Computed values

Within DFT (r2SCAN), La₃Ni₈Zn (space group R3m, rhombohedral) is found to have an interband ε2 (3 eV) of 17 and an interband ε2 (5 eV) of 10.
YRuB₄ (space group Pbam, orthorhombic) was studied in DFT (r2SCAN), where its interband ε2 (3 eV) equals 14 and its interband ε2 (5 eV) equals 10.
CaMg6Cu6 (space group Immm) was studied in DFT (r2SCAN), where its interband ε2 (0.5 eV) equals 121, its interband ε2 (0.75 eV) equals 51, its interband ε2 (1 eV) equals 38, its interband ε2 (1.25 eV) equals 24, its interband ε2 (1.5 eV) equals 13 and its interband ε2 (2 eV) equals 5.9.
Sc₂CuAl₃ (space group P6₃/mmc, hexagonal) was studied in DFT (r2SCAN), where its interband ε2 (3 eV) equals 12 and its interband ε2 (5 eV) equals 11.
CaZrNbIr₂ (space group I4̄m2, tetragonal) was studied in DFT (r2SCAN), where its interband ε2 (0.5 eV) equals 46, its interband ε2 (0.75 eV) equals 35, its interband ε2 (1 eV) equals 30, its interband ε2 (1.25 eV) equals 17, its interband ε2 (1.5 eV) equals 14 and its interband ε2 (2 eV) equals 11.
Within DFT (r2SCAN), La2Os2Ge2C (space group C2/m) is found to have an interband ε2 (0.5 eV) of 33, an interband ε2 (0.75 eV) of 29, an interband ε2 (1 eV) of 20, an interband ε2 (1.25 eV) of 16, an interband ε2 (1.5 eV) of 15 and an interband ε2 (2 eV) of 15.
PdCu₂Zn (space group I4̄m2, tetragonal) was studied in DFT (r2SCAN), where its interband ε2 (0.5 eV) equals 34, its interband ε2 (0.75 eV) equals 18, its interband ε2 (1 eV) equals 18, its interband ε2 (1.25 eV) equals 14, its interband ε2 (1.5 eV) equals 13 and its interband ε2 (2 eV) equals 12.
Mg₇Sn (space group P6̄m2, hexagonal) was studied in DFT (r2SCAN), where its interband ε2 (0.5 eV) equals 134, its interband ε2 (0.75 eV) equals 104, its interband ε2 (1 eV) equals 77, its interband ε2 (1.25 eV) equals 53, its interband ε2 (1.5 eV) equals 40 and its interband ε2 (2 eV) equals 16.
Within DFT (r2SCAN), Y₂MgAu₃ (space group P3̄m1, trigonal) is found to have an interband ε2 (0.5 eV) of 147, an interband ε2 (0.75 eV) of 51, an interband ε2 (1 eV) of 22, an interband ε2 (1.25 eV) of 11, an interband ε2 (1.5 eV) of 9.9 and an interband ε2 (2 eV) of 6.6.
Sr₂Au₃Ga₄Si₂ (space group Cmmm, orthorhombic) was studied in DFT (r2SCAN), where its interband ε2 (0.5 eV) equals 58, its interband ε2 (0.75 eV) equals 35, its interband ε2 (1 eV) equals 28, its interband ε2 (1.25 eV) equals 26, its interband ε2 (1.5 eV) equals 19 and its interband ε2 (2 eV) equals 15.
Ti₃Ni₄Zn (space group R3̄m, rhombohedral) was studied in DFT (r2SCAN), where its interband ε2 (3 eV) equals 20 and its interband ε2 (5 eV) equals 7.3.
Within DFT (r2SCAN), Mg₅Ir₂AgIn₂ (space group P4/mbm, tetragonal) is found to have an interband ε2 (0.5 eV) of 75, an interband ε2 (0.75 eV) of 47, an interband ε2 (1 eV) of 47, an interband ε2 (1.25 eV) of 39, an interband ε2 (1.5 eV) of 26 and an interband ε2 (2 eV) of 18.
Within DFT (r2SCAN), Ca₂PdGa₃Al₄ (space group P4̄m2, tetragonal) is found to have an interband ε2 (0.5 eV) of 36, an interband ε2 (0.75 eV) of 32, an interband ε2 (1 eV) of 27, an interband ε2 (1.25 eV) of 17, an interband ε2 (1.5 eV) of 21 and an interband ε2 (2 eV) of 19.
TeSe (space group I4/m, tetragonal) was studied in r2SCAN+rVV10, where its interband ε2 (0.5 eV) equals 77, its interband ε2 (0.75 eV) equals 47, its interband ε2 (1 eV) equals 30, its interband ε2 (1.25 eV) equals 17, its interband ε2 (1.5 eV) equals 11 and its interband ε2 (2 eV) equals 10.
Nb4AlC3 (space group P63/mmc) was studied in DFT (r2SCAN), where its interband ε2 (0.5 eV) equals 39, its interband ε2 (0.75 eV) equals 18, its interband ε2 (1 eV) equals 10, its interband ε2 (1.25 eV) equals 14, its interband ε2 (1.5 eV) equals 32 and its interband ε2 (2 eV) equals 36.
Within DFT (r2SCAN), CuSn₂ (space group I4/mcm, tetragonal) is found to have an interband ε2 (3 eV) of 11 and an interband ε2 (5 eV) of 3.8.